{"compound": "ordered Mg0.2Zn0.8Se0.4Te0.6", "space_group": "R3m", "system": "uniaxial [11-20] strain of -1%", "method": "GGA-PBEsol", "electron effective mass [mₑ]": 0.10}
{"compound": "Ag3Hf2F14", "space_group": "P-1", "method": "r²SCAN", "electron effective mass [mₑ]": 4.50}
{"compound": "AlMnSi", "space_group": "Pnma", "method": "r2SCAN+rVV10", "remark": "doubtful", "electron effective mass [mₑ]": 1.05}
{"compound": "Mg2Al2O5", "space_group": "P63/mmc", "method": "r²SCAN", "electron effective mass [mₑ]": 0.37}
{"compound": "Ta2CeRbO7", "space_group": "P4/mmm", "method": "r2SCAN+U", "electron effective mass [mₑ]": 0.56}
{"compound": "ScHfSbO6", "space_group": "P312", "method": "r²SCAN", "electron effective mass [mₑ]": 0.85}
{"compound": "Ga3PdNa3O8", "space_group": "R-3m", "method": "r²SCAN", "electron effective mass [mₑ]": 1.00}
{"compound": "Si2Ge2N4SO", "space_group": "Cm", "system": "2:2 superlattice", "method": "HSE", "electron effective mass [mₑ]": 0.39}
{"compound": "K2GeTeS2", "space_group": "C2/m", "method": "r2SCAN+rVV10", "electron effective mass [mₑ]": 0.94}
{"compound": "CdAg2GeTe4", "space_group": "I-4", "method": "r2SCAN+rVV10", "electron effective mass [mₑ]": 0.07}
{"compound": "CaC4O4 (calcium squarate)", "space_group": "I41/amd", "system": "uniaxially strained by +1.6% along [100], zero transverse strain", "method": "TM", "electron effective mass [mₑ]": 2.23}
{"compound": "NaAlF4 (sodium tetrafluoroaluminate)", "space_group": "P21/c", "method": "r²SCAN", "electron effective mass [mₑ]": 0.57}
{"compound": "IrAg2F6", "space_group": "P42/mnm", "method": "r²SCAN", "electron effective mass [mₑ]": 39.00}
{"compound": "Ga2Rb2As2O", "space_group": "C2/m", "method": "r2SCAN+rVV10", "electron effective mass [mₑ]": 0.30}
{"compound": "CsKHgTe", "space_group": "F-43m", "method": "mBJ", "electron effective mass [mₑ]": 0.42}
{"compound": "AlAcF6", "space_group": "R-3m", "method": "r²SCAN", "electron effective mass [mₑ]": 0.45}
{"compound": "Cd2Ge3O8", "space_group": "C2/m", "method": "r²SCAN", "electron effective mass [mₑ]": 0.27}
{"compound": "C3H3N7O3", "space_group": "P-1", "method": "r2SCAN+rVV10", "electron effective mass [mₑ]": 29.00}
{"compound": "ZnVO5P", "space_group": "C2/c", "method": "r2SCAN+U", "electron effective mass [mₑ]": 2.30}
{"compound": "gamma-gallium selenide", "space_group": "R3m", "system": "uniaxial [11-20] strain of +1%", "method": "rev-vdW-DF2", "electron effective mass [mₑ]": 0.09, "observed": "unstrained GaSe (hexagonal, P63/mmc): electron mass 0.5 m_e (in the basal plane)"}
{"compound": "GaAgSrF6", "space_group": "P-31c", "method": "r²SCAN", "electron effective mass [mₑ]": 0.55}
{"compound": "Cs4HSeBr", "space_group": "I4mm", "method": "r2SCAN+rVV10", "electron effective mass [mₑ]": 0.43}
{"compound": "Ru2NiSr3O9", "space_group": "P-3m1", "method": "r2SCAN+U", "electron effective mass [mₑ]": 6.60}
{"compound": "IrBiS", "space_group": "Pca21", "method": "r²SCAN", "electron effective mass [mₑ]": 0.88}